Computed values

BaAg₄As₃ (space group No. 123); r2SCAN meta-GGA; cell volume (Z = 1): 178.0 Å³; volume per atom: 22.25 Å³
CsCdP (space group No. 194); vdW-DF; cell volume: 211.2 Å³; number of formula units Z: 2
C₈H₆Se₂ (space group No. 14); HSE06+D3(BJ); cell volume: 382.3 Å³; number of atoms in the cell: 32; volume per atom: 11.95 Å³
Ga2AlN3 (space group P3m1); DFT (PBEsol); cell volume (Z = 1): 66.56 Å³
TlNbO₃ (space group No. 99); MACE-MPA-0 (machine-learned potential) (remark: doubtful: it relaxed to a cell whose proportions differ from the given one's by over 8%); cell volume (Z = 1): 82.20 Å³
AlWO₅ (space group No. 4); r²SCAN+rVV10; cell volume: 602.6 Å³; number of formula units Z: 8
NiCuBC (space group No. 38); PET-OMat-S (machine-learned potential); cell volume (8 atoms): 68.57 Å³
SrMg₂Zn₂Ga₂ (space group No. 166); PET-OMat-S (machine-learned potential); cell volume (hexagonal axes, 21 atoms): 455.3 Å³